According to r2SCAN+rVV10, Cu11Mg2BeInSn5Te20 [P1] has a conventional cell volume of 1142 Å³ and a number of atoms in the cell of 40.
According to r2SCANh, Cu8Ga7SbO16 [C2/m] has a conventional cell volume (64 atoms) of 728.3 Å³.
At the r2SCAN level, SrLaLiSSe2 [Cmcm] shows a conventional cell volume (24 atoms) of 626.9 Å³.
At the Tersoff (force field) level, beta-BeO (remark: doubtful: the cell isn't fully relaxed) shows a conventional cell volume (Z = 4) of 63.47 Å³.
According to Tersoff (force field), Si5C [Imm2] (remark: doubtful: it relaxed to a cell whose proportions differ from the given one's by over 8%) has a conventional cell volume (12 atoms) of 191.4 Å³ and a volume per atom of 15.95 Å³.
At the r2SCAN+rVV10 level, SrCrSb [P4/nmm] shows a conventional cell volume (Z = 2) of 163.3 Å³ and a volume per atom of 27.22 Å³.
At the r2SCAN+D3 level, NiWO4 [P2/c] shows a conventional cell volume of 126.1 Å³ and a number of formula units Z of 2.
According to r2SCAN, AlCoIrTi [#216] has a conventional cell volume (16 atoms) of 215.1 Å³.